NiAs-type RhTe | PBEsol + spin-orbit coupling | critical temperature for superconductivity with Coulomb parameter μ* = 0.10 3.6 K | critical temperature for superconductivity with Coulomb parameter μ* = 0.16 1.7 K